{"compound": "Y-Ni-Ag compound Y4NiAg3", "space_group": "P4/mmm, No. 123", "method": "r²SCAN", "bulk modulus [GPa]": 76}
{"compound": "SrMn2(PO4)2", "space_group": "P-1, No. 2", "method": "r2SCAN+U", "bulk modulus [GPa]": 84}
{"compound": "Cd-Li compound Cd9Li", "space_group": "Pmmm, No. 47", "method": "PET-MAD-S 1.6 (machine-learned potential)", "bulk modulus [GPa]": 50}
{"compound": "nickel cobalt telluride Ni3Co3Te8", "space_group": "R-3m, No. 166", "method": "r²SCAN", "bulk modulus [GPa]": 89}